cubic LuS(100) on rock-salt MgO(100)
functional: r2SCAN+rVV10
remark: this method failed a lab check: work of separation
work of separation W_sep: 0.538 J/m²

Sr3Mn2TiO9 (space group P-3m1)
functional: HSE06
calculated band gap E_g: 2.76 eV

fcc Ag(100) on tetragonal Cu₂ZnGeSe₄(001)
functional: r2SCAN+rVV10
shortest film–substrate distance: 2.66 Å
interfacial dipole: -0.0759 eV

orthorhombic Al₂GaIr₂NiZr₃ (space group Amm2)
functional: r2SCAN
density of states at the Fermi level: 0.41 per eV per atom